Computed values

formula & space group & theory & remark & result \\
\hline
ScF3 & R-3c & LDA & doubtful & volume of the unit cell (hexagonal axes, Z = 6) 376.2 Å³; volume per atom 15.68 Å³ \\
rhombohedral PbMgO3 & No. 148 & r²SCANh & - & conventional cell volume (hexagonal axes) 361.2 Å³; number of formula units Z 6; volume per atom 12.04 Å³ \\
tetragonal Ag2HgSiO4 & No. 121 & r²SCAN & - & cell volume (Z = 2) 231.8 Å³ \\
monoclinic Cs2HgSnS4 & No. 5 & r²SCAN & - & unit-cell volume 525.7 Å³; number of atoms in the cell 16; volume per atom 32.85 Å³ \\
orthorhombic ZrSn & No. 63 & HSE06 & - & unit-cell volume 182.1 Å³; number of atoms in the cell 8 \\
cubic WMo2Mn & No. 216 & AM05 & - & unit cell volume 226.7 Å³; number of formula units Z 4 \\
cubic Mn6PtGe2O9 & No. 225 & PBE+U & - & conventional cell volume (72 atoms) 1026 Å³; volume per atom 14.25 Å³ \\
tetragonal Zr4NiRu & No. 97 & MACE-MPA-0 (machine-learned potential) & - & volume of the unit cell 232.7 Å³; number of formula units Z 2 \\
LiPbUCl6 & P-31c & r²SCAN+U & - & volume of the unit cell (18 atoms) 510.8 Å³; volume per atom 28.38 Å³ \\
orthorhombic Ga3AlN2P2 & No. 35 & PET-OMat-S (machine-learned potential) & - & cell volume 251.7 Å³; number of atoms in the cell 16; volume per atom 15.73 Å³ \\
LiNbO3-type ZnSnO3 & R3c & rigid-ion Morse (force field) & - & volume of the conventional unit cell (hexagonal axes) 330.8 Å³; number of atoms in the cell 30 \\
orthorhombic BaBiS3 & No. 74 & PBEsol & - & conventional cell volume 550.0 Å³; number of formula units Z 4 \\
orthorhombic SrAg2GeS4 & No. 23 & r²SCAN & - & unit cell volume 361.9 Å³; number of atoms in the cell 16 \\
orthorhombic LaAuOS & No. 67 & MACE-MPA-0 (machine-learned potential) & - & unit cell volume (Z = 4) 308.4 Å³; volume per atom 19.27 Å³ \\
Ca3SbIBr2 & P4/mmm & r²SCAN+D3(BJ)+SOC & - & unit cell volume 233.0 Å³; number of atoms in the cell 7; volume per atom 33.29 Å³ \\
HgCdSeTe & P3m1 & LDA & - & volume of the unit cell 119.7 Å³; number of atoms in the cell 4 \\
Zn2SiO4 & Fd-3m & r²SCAN & - & cell volume (Z = 8) 539.8 Å³; volume per atom 9.640 Å³ \\
ScIr3B2 & P6/mmm & AM05 & - & unit cell volume 76.28 Å³; number of formula units Z 1 \\
tetragonal Ba2RhIrGe2 & No. 115 & r²SCAN+rVV10 & - & volume of the conventional unit cell (Z = 1) 169.3 Å³ \\
rhombohedral Gd2PtAl6Si4 & No. 166 & r²SCAN & - & unit cell volume (hexagonal axes, 39 atoms) 764.0 Å³ \\
BaSrIrO4 & I4mm & PET-OMAD-S (machine-learned potential) & - & unit cell volume (14 atoms) 199.8 Å³ \\
monoclinic GdTi3Te6 & No. 12 & r²SCAN+rVV10 & - & unit cell volume (Z = 2) 574.0 Å³ \\
monoclinic AgGeSiTe4 & No. 12 & r²SCAN+rVV10 & - & cell volume 868.3 Å³; number of atoms in the cell 28 \\
tetragonal Ru2Pd4NiPtGe4 & No. 121 & vdW-DF3-opt1 & - & cell volume V (24 atoms) 358.8 Å³ \\